DFT-r2SCAN gives Sm2O3 in P-3m1 a vibrational entropy (50 K) of 10.5 J/(mol K), a vibrational entropy (100 K) of 34.5 J/(mol K), a vibrational entropy (200 K) of 82.0 J/(mol K), a vibrational entropy (298 K) of 120.0 J/(mol K), a vibrational entropy (600 K) of 198.5 J/(mol K) and a vibrational entropy (1000 K) of 260.0 J/(mol K). Measurements on Sm2O3 (monoclinic, C2/m) find a standard entropy of 151 J/(mol K) (298 K).

PBEsol+DMFT predicts that BaCu₃O₄ in Cmmm (+1% biaxial strain in the (010) plane) has an electronic heat capacity coefficient γ of 24.200 mJ/(mol K²).